DFT results

compound, space group, theory, remark, result
In4N3As, P3m1, PET-OMat-S (machine-learned potential), -, unit cell volume (8 atoms) 151.0 Å³; volume per atom 18.88 Å³
Ga2ZnMn5, I4/mmm, r²SCAN, doubtful, unit cell volume 226.6 Å³; number of atoms in the cell 16
Tc3Nb3Cs2S6, Pm, r²SCAN+rVV10, -, unit cell volume (Z = 1) 331.4 Å³
RuLiCs2C6N6, Fm-3m, MACE-MPA-0 (machine-learned potential), -, unit cell volume 1272 Å³; number of atoms in the cell 64
Cu3La2Si, Pmm2, r²SCAN, -, unit cell volume 127.4 Å³; number of atoms in the cell 6; volume per atom 21.24 Å³
ordered MgSe0.5Te0.5, P3m1, revTPSS, -, unit cell volume (4 atoms) 120.5 Å³
OsTbB2, Pnma, r²SCAN, -, unit cell volume 200.0 Å³; number of formula units Z 4
HgZnSeTe, C2, Stillinger-Weber (force field), -, unit cell volume 897.9 Å³; number of formula units Z 8
Zn4Cu2La, I4/mmm, GGA-PBEsol, -, unit cell volume (Z = 2) 220.1 Å³; volume per atom 15.72 Å³
ordered In0.5Al0.5P0.25As0.75, Cm, LDA, -, unit cell volume (16 atoms) 385.7 Å³
Pb, Fm-3m, r²SCAN, -, unit cell volume (4 atoms) 125.1 Å³
GaIn2N2As, P3m1, PBE+D3, doubtful: the cell isn't fully relaxed, unit cell volume 218.3 Å³; number of formula units Z 2
AlSn3La12, P4/mmm, r²SCAN, -, unit cell volume (Z = 1) 509.7 Å³; volume per atom 31.86 Å³
TiIn3Mn3SbO12, P2_13, r²SCAN+U, -, unit cell volume 983.2 Å³; number of formula units Z 4
Zn2SeTe, P-4m2, PET-OMAD-S (machine-learned potential), -, unit cell volume 100.5 Å³; number of formula units Z 1
Al2BNP2, Cm, HSE, -, unit cell volume (12 atoms) 166.2 Å³
In15Ba24SbP32, P1, r²SCAN, -, unit cell volume (72 atoms) 2198 Å³
Sr7Pt7ScGaF48, P1, r²SCAN, -, unit cell volume (Z = 1) 964.5 Å³; volume per atom 15.07 Å³
Al3V2MgSc, P-6m2, r²SCAN, -, unit cell volume (Z = 1) 119.7 Å³
Ti3MnO8, R-3m, rev-vdW-DF2, -, unit cell volume (hexagonal axes) 407.6 Å³; number of atoms in the cell 36
RuB, P-6m2, r²SCAN, -, unit cell volume 20.10 Å³; number of formula units Z 1
ScAlN2, R-3m, GGA-PBEsol, -, unit cell volume (hexagonal axes) 234.2 Å³; number of formula units Z 6; volume per atom 9.758 Å³
SnCd32Te31, P-43m, r²SCAN+rVV10, -, unit cell volume (Z = 1) 2220 Å³
tetragonal BiOBr, P4/nmm, PBE0, -, unit cell volume (Z = 2) 139.8 Å³